Formula	Symmetry	Functional	Result
Cs₂PdAg₂	R-3m, No. 166	r2SCAN meta-GGA	cell volume V (hexagonal axes) 646.8 Å³; number of formula units Z 3
BaPd₂Cd₄	P4₂/mnm, No. 136	r2SCAN meta-GGA	cell volume V 317.2 Å³; number of atoms in the cell 14